C1 Ge2 Pb2 Ta1 (space group I-4m2) | HSE06 | lowest optical phonon at the zone centre (negative if imaginary) -51.00 cm⁻¹